Computed values

formula, symmetry, method, result
Li2TeSeO6F2, #8, rVV10, volume of the unit cell 341.1 Å³; number of formula units Z 2
cesium cobalt sulfide (CsCoS2), #15, r²SCAN, unit-cell volume 463.7 Å³; number of atoms in the cell 16
Y2MgSe4 spinel, -, r²SCAN, unit cell volume 1571 Å³; number of atoms in the cell 56
potassium scandium tin selenide (K2Sc2SnSe6), #12, r²SCAN+rVV10, cell volume (22 atoms) 615.6 Å³; volume per atom 27.98 Å³